Simulation summary

With SevenNet-0 (machine-learned potential), we obtain for Pb2GeO4 [P21/c] a conventional cell volume of 474.3 Å³ and a number of atoms in the cell of 28.
With PET-MAD-S 1.6 (machine-learned potential), we obtain for vacancy-ordered double perovskite Rb2PtCl6 a conventional cell volume (Z = 4) of 1000 Å³.
Calculations on calcium yttrium sulfide (Ca2YS3) [P-3m1] with r2SCAN meta-GGA yield a conventional cell volume of 133.4 Å³ and a number of formula units Z of 1.
Calculations on La3Ag3Al2 intermetallic [P21/m] with r2SCAN meta-GGA yield a conventional cell volume of 811.8 Å³ and a number of formula units Z of 4.
With DFT (PBEsol), we obtain for Nb2Si2C3 [I4/mmm] a conventional cell volume of 156.4 Å³, a number of atoms in the cell of 14 and a volume per atom of 11.17 Å³.
Calculations on CdZn2STe2 [C222] with r2SCAN meta-GGA yield a conventional cell volume of 296.7 Å³ and a number of formula units Z of 2.
With AM05, we obtain for calcium silver phosphide (CaAgP) [P-62m] a conventional cell volume (9 atoms) of 172.3 Å³ and a volume per atom of 19.15 Å³.
Calculations on MoFe4Ir intermetallic [F-43m] with r2SCAN meta-GGA yield a conventional cell volume of 301.2 Å³ and a number of formula units Z of 4.
With HSE06+D3, we obtain for aluminum selenide (Al2Se5) [C2/m] a conventional cell volume (Z = 2) of 359.2 Å³ and a volume per atom of 25.66 Å³.
Calculations on A15 Nb3Ge with vdW-DF3-opt2 yield a conventional cell volume (Z = 2) of 135.0 Å³.
Calculations on Ba4Hg3Tl intermetallic [I4/mmm] with r2SCAN meta-GGA yield a conventional cell volume (16 atoms) of 588.5 Å³.
Calculations on SrCu2 [I41/amd] with HSE06 hybrid DFT yield a conventional cell volume (Z = 4) of 277.5 Å³.
Calculations on NiAs-type MgSe with HSE06 hybrid DFT yield a conventional cell volume of 82.20 Å³ and a number of formula units Z of 2.
With r2SCAN meta-GGA, we obtain for iron aluminum boride (Fe7AlB6) [Pmma] a conventional cell volume of 245.0 Å³ and a number of formula units Z of 2.
Calculations on hafnium titanium sulfide (HfTiS4) [P-3m1] with r²SCAN+D3(BJ) yield a conventional cell volume of 124.6 Å³ and a number of formula units Z of 1.
Calculations on cubic perovskite RbPbCl3 [Pm-3m] with DFT (PBEsol) yield a conventional cell volume of 175.8 Å³ and a number of formula units Z of 1.
Calculations on BiTeF [P63mc] with HSE06+D3(BJ) yield a conventional cell volume (Z = 2) of 153.7 Å³.
With MACE-MPA-0 (machine-learned potential), we obtain for HgPb2SnTe4 [P2/m] a conventional cell volume of 264.2 Å³, a number of atoms in the cell of 8 and a volume per atom of 33.03 Å³.
Calculations on francium rubidium iodide (FrRbI2) [R-3m] with r²SCAN+rVV10 yield a conventional cell volume (hexagonal axes, 12 atoms) of 647.3 Å³.
With MACE-MPA-0 (machine-learned potential), we obtain for ordered Ca3Sn0.5Si0.5N [Fm-3m] a conventional cell volume of 966.9 Å³ and a number of atoms in the cell of 40.
With rev-vdW-DF2, we obtain for Nb2TeSe5 [Pm] a conventional cell volume (8 atoms) of 178.5 Å³.
Calculations on SiO2 [P6222] with MACE-MPA-0 (machine-learned potential) yield a conventional cell volume (9 atoms) of 125.9 Å³.
Calculations on Se [P3121] with r2SCAN meta-GGA (remark: doubtful: it relaxed to a cell whose proportions differ from the given one's by over 8%) yield a conventional cell volume (3 atoms) of 86.52 Å³.
Calculations on C15 Laves phase BaPd2 [Fd-3m] with r2SCAN meta-GGA yield a conventional cell volume (24 atoms) of 514.6 Å³ and a volume per atom of 21.44 Å³.
Calculations on CuSiAsS [R3m] with HSE06 hybrid DFT yield a conventional cell volume (hexagonal axes) of 231.4 Å³ and a number of atoms in the cell of 12.
Calculations on nickel silicide (Ni2Si) [Fm-3m] with DFT-LDA yield a conventional cell volume of 140.8 Å³ and a number of formula units Z of 4.
Calculations on SrCa2Al intermetallic [P4/mmm] with r2SCAN meta-GGA yield a conventional cell volume of 147.7 Å³ and a number of atoms in the cell of 4.
Calculations on ordered Zn0.5Cd0.5Te [P-4m2] with Stillinger-Weber (force field) yield a conventional cell volume of 124.2 Å³ and a number of atoms in the cell of 4.
Calculations on RuNiAl intermetallic [Cmcm] with MACE-MPA-0 (machine-learned potential) yield a conventional cell volume (Z = 4) of 155.0 Å³ and a volume per atom of 12.92 Å³.
With r2SCAN meta-GGA, we obtain for rubidium barium platinum oxide (Rb2BaPtO4) [I-4m2] a conventional cell volume of 298.3 Å³ and a number of atoms in the cell of 16.
With PET-OMat-S (machine-learned potential), we obtain for AuCuSn3 intermetallic [P-1] a conventional cell volume of 222.0 Å³ and a number of atoms in the cell of 10.
With DFT (PBE), we obtain for TaMoCo6 intermetallic [P4/mmm] a conventional cell volume of 93.88 Å³ and a number of formula units Z of 1.